molybdic anhydride (MoO3) (Ama2, No. 40) by r²SCAN+D3(BJ) => volume of the conventional unit cell 242.7 Å³, number of formula units Z 4
bismuth niobium telluride BiNbTe4 (P-6m2, No. 187) by PBE+D3(BJ) => volume of the conventional unit cell (6 atoms) 167.8 Å³